| crystal | space group | functional | cell volume V (24 atoms) [Å³] |
|---|---|---|---|
| LaAlTa2O8 | Cmmm | HSE | 298.5 |